First-principles data

Task: estimate the r²SCAN result for ZrCo2Si (Cmcm, #63).
Answer: formation energy relative to the convex hull 69 meV/atom, atomization energy per atom 5.52 eV atom⁻¹ and mass density 7.12 g/cc

Q: What does r²SCAN give for a random alloy of Ta3.75V1.25Ge3 (I4/mcm, #140)?
A: The enthalpy of mixing is 21.3 meV/atom, the mixing enthalpy interaction parameter is 0.181 eV per shared site, the net spin moment m_s is 0.00 Bohr magnetons per atom, the mass density is 12.57 g/cc and the excess volume over the linear Vegard interpolation between end members is 0.5 %.

Q: What does PBEsol give for Ni3Y2 (Cmce, #64)?
A: The lowest optical phonon frequency at Γ (imaginary shown as negative) is 70.61 cm^-1.

Task: estimate the HSE06 result for the (001) surface of Mg3ZnO4 (Pmmm) (ending in half a plane of ZnO over MgO, from the bulk band edges).
Answer: surface EA 1.5 eV

Q: What does r²SCAN give for Ga5Ni (I4/mcm, #140)?
A: The rms vibrational amplitude of nickel in the c direction at 298 K is 0.082 Å, the rms displacement of Ni perpendicular to c at 298 K is 0.085 Å, the rms vibrational amplitude of gallium in the c direction at 298 K is 0.101 Å and the rms displacement of Ga perpendicular to c at 298 K is 0.109 Å.

Task: estimate the r²SCAN result for ordered Mg0.8Zn0.2Au (P4/mmm, #123).
Answer: spectral reflectance R(λ) at 450 nm 86 %, spectral reflectance R(λ) at 550 nm 86 %, spectral reflectance R(λ) at 633 nm 83 % and spectral reflectance R(λ) at 650 nm 84 %

Task: estimate the r²SCAN result for AlZn2Rh5 (I4/mmm, #139).
Answer: volume per atom 14 Å3/atom

Q: What does r2SCAN+rVV10 give for C4H8Cl3MnN (Cmc21)?
A: The rate of change of the band gap with pressure is -130 meV/GPa, the calculated band gap volume deformation potential is 2.29 eV, the calculated volume deformation potential of the minimum direct band gap is 2.20 eV, the normalized volume derivative of the magnetic moment, (V/M)(dM/dV) is 0.04 and the bulk modulus is 17.6 GPa.